Simulation summary

Cl–Si–Si–H dimer with O inserted into the dimer bond (−1% applied strain) by VASP (PBE, initial state) -> O 1s shift -0.25 eV, Si 2p shift of the left atom 1.04 eV
Cu4 Pd1 Sn1 Zn2 (space group R3m) by r2SCAN -> magnetic moment 0.00 μB per atom
SrBeSiO4 (space group P63) by r2SCAN -> magnetic moment 0.00 μB per atom
Li3MoF6 (space group R3) by a learned potential, quasi-harmonic to first order, on a structure that the potential relaxed and DFT didn't -> mean linear thermal expansion at 300 K by a learned potential 29.7 10⁻⁶/K, mean Grüneisen parameter at 300 K by a learned potential 1.55, thermal pressure coefficient at 300 K by a learned potential 5.07 MPa/K, thermal expansion along a at 300 K by a learned potential 28.0 10⁻⁶/K, thermal expansion along b at 300 K by a learned potential 28.0 10⁻⁶/K, thermal expansion along c at 300 K by a learned potential 33.2 10⁻⁶/K